Calculated properties

compound, system, functional, no. of unpaired e⁻ (charge +1), no. of unpaired e⁻ (charge 0), no. of unpaired e⁻ (charge -1)
alpha-Bi2O2(SeO3), "nitrogen replacing oxygen, Wyckoff 8d, x = 0.42, y = 0.15, z = 0.17", r2SCAN+rVV10 with HSE06 band edges, 0.00, 1, 0.00